Task: estimate the r²SCAN and r²SCAN+rVV10 result for GaTe [R-3m].
Answer: static εr 10.5
As measured, GaTe (monoclinic, C2/m) has a static permittivity of 9.66 (in the basal plane).

Task: estimate the CHGNet 0.3.0 (machine-learned potential) result for the lead magnesium tin selenide Pb2MgSnSe4 [#10] (+2.25% uniaxial strain along [010], other dimensions held).
Answer: lowest optical phonon frequency at Γ (imaginary shown as negative) -76.66 cm^-1

Q: What does DFT-PBEsol give for SnGe3Si10 [#160] (+1% biaxial strain in the (0001) plane)?
A: The computed energy band gap is 0.00 eV.

Q: What does DFT-r2SCAN give for Er2FeGa8 [P4/mmm]?
A: The B0 is 81 GPa.

Task: estimate the r²SCAN+rVV10 result for O/V site exchange in vanadium oxide VO3 [#12] (charge: 0) (remark: ends as another defect, in which an exchanged atom lies far from the site that it was given).
Answer: formation energy of a pair of neighbouring anti-site defects 1.97 eV

Q: What does DFT-HSE06 give for Sc3O4At [P4/mmm]?
A: The mean atomic volume is 15.6 A^3/atom.

Task: estimate the r²SCAN and r²SCAN+rVV10 result for the copper gallium iodide CuGaI4 [#82].
Answer: refractive index n⊥ for polarisation normal to c 2.170 and refractive index for light polarized along the c axis 2.275

Task: estimate the r²SCAN with spin–orbit coupling result for n-type carriers in bismuth magnesium vanadium oxide BiMg2VO6 [#63].
Answer: Seebeck coefficient at room temperature and a carrier concentration of 1e+18 cm⁻³ -600 uV/K, Seebeck coefficient at room temperature and a carrier concentration of 1e+19 cm⁻³ -402 uV/K, Seebeck coefficient at room temperature and a carrier concentration of 1e+20 cm⁻³ -205 uV/K and Seebeck coefficient at room temperature and a carrier concentration of 1e+21 cm⁻³ -43 uV/K

Q: What does DFT-r2SCAN give for LiNb3Rh4Bi4 intermetallic [#121]?
A: The energy above hull (E_hull) is 0.0 meV/atom, the cohesive energy (E_coh) is 4.71 eV atom⁻¹, the ρ is 10.29 g cm⁻³ and the E_form (SOC) is -0.348 eV atom⁻¹.

Task: estimate the DFT-HSE06 result for the rubidium lithium silver fluoride Rb2LiAgF6 [#225].
Answer: computed direct band gap 2.77 eV

Q: What does DFT-r2SCAN give for Ir3Ge2P2 [#14]?
A: The mean atomic volume is 16.6 A^3/atom.

Task: estimate the DFT-r2SCAN result for LaInMgTeSe2 [#6].
Answer: formation enthalpy -1.35 eV atom⁻¹